DFT results

r²SCAN+rVV10 predicts that AgIn3As2Se2 (#115) has a vibrational free energy F_vib at T = 50 K of 23 meV per atom, a vibrational free energy F_vib at T = 100 K of 17 meV per atom, a vibrational free energy F_vib at T = 200 K of -10 meV per atom, a vibrational free energy F_vib at T = 298 K of -48 meV per atom, a vibrational free energy F_vib at T = 600 K of -207 meV per atom and a vibrational free energy F_vib at T = 1000 K of -478 meV per atom.
r2SCAN predicts that RhNb3S6 (#2) has an imaginary part of the interband dielectric function at 0.5 eV of 42, an imaginary part of the interband dielectric function at 0.75 eV of 34, an imaginary part of the interband dielectric function at 1 eV of 26, an imaginary part of the interband dielectric function at 1.25 eV of 20, an imaginary part of the interband dielectric function at 1.5 eV of 18 and an imaginary part of the interband dielectric function at 2 eV of 12.
r2SCAN predicts that Cu2InGaS4 (#82) has an avg. Bader vol. (Cu) of 14.1 Å^3, an avg. Bader vol. (In) of 18.4 Å^3, an avg. Bader vol. (Ga) of 12.7 Å^3 and an avg. Bader vol. (S) of 25.0 Å^3.
r²SCAN+rVV10 gives YPuI6 (#5) a magnetic moment at the Pu site of 4.92 μB.